When C38-type manganese aluminum germanide is calculated with PET-OMat-S (machine-learned potential), the unit cell volume is 89.16 Å³ and the number of atoms in the cell is 6.

We ran LDA on rock-salt titanium mononitride and found that its unit cell volume (8 atoms) is 72.79 Å³ and its volume per atom is 9.099 Å³.

We ran GFN1-xTB (tight binding) on W3ZrSe8 (space group Pmm2) and found that its unit cell volume (12 atoms) is 239.8 Å³.

When hexagonal Ru<sub>2</sub>Cu<sub>3</sub>Al<sub>3</sub> (space group #187) is calculated with LDA, the unit cell volume is 110.6 Å³ and the number of atoms in the cell is 8.

We ran GGA-PBEsol on trigonal MgZn<sub>2</sub>S<sub>3</sub> (space group #156) and found that its unit cell volume (Z = 1) is 121.7 Å³.

When orthorhombic CdZnSnO<sub>4</sub> (space group #51) is calculated with GGA-PBE, the unit cell volume (Z = 2) is 188.0 Å³ and the volume per atom is 13.43 Å³.

When WN (space group I41md) is calculated with MACE-MPA-0 (machine-learned potential), the unit cell volume is 81.02 Å³, the number of atoms in the cell is 8 and the volume per atom is 10.13 Å³.

We ran r²SCAN on orthorhombic ordered Ge<sub>0.5</sub>Si<sub>0.5</sub>O<sub>2</sub> (space group #20) and found that its unit cell volume (24 atoms) is 344.0 Å³.

When zirconium sulfocarbide MAX phase (space group #194) is calculated with PET-OMAD-S (machine-learned potential), the unit cell volume is 120.2 Å³, the number of formula units Z is 2 and the volume per atom is 15.02 Å³.

We ran HSE on cubic MnRh<sub>2</sub>O<sub>4</sub> (space group #227) and found that its unit cell volume is 635.0 Å³ and its number of atoms in the cell is 56.

We ran PET-MAD-S 1.6 (machine-learned potential) on rhombohedral Li<sub>2</sub>CuAlAs<sub>2</sub> (space group #160) and found that its unit cell volume (hexagonal axes) is 317.2 Å³ and its number of atoms in the cell is 18.

We ran Stillinger-Weber (force field) on monoclinic Hg<sub>2</sub>SSe (space group #8) and found that its unit cell volume is 425.2 Å³ and its number of formula units Z is 4.

We ran r²SCAN on CaRh2In (space group R-3m) and found that its unit cell volume (hexagonal axes, 12 atoms) is 270.7 Å³.

We ran r²SCAN on AgAlTe2 (space group P21/c) and found that its unit cell volume (Z = 4) is 481.5 Å³.

We ran r2SCAN+rVV10 on tetragonal Ga<sub>4</sub>NP<sub>2</sub>As (space group #121) and found that its unit cell volume is 287.4 Å³ and its number of atoms in the cell is 16.

When Na5NiS4 (space group P21/m) is calculated with r²SCAN, the unit cell volume (Z = 2) is 436.0 Å³ and the volume per atom is 21.80 Å³.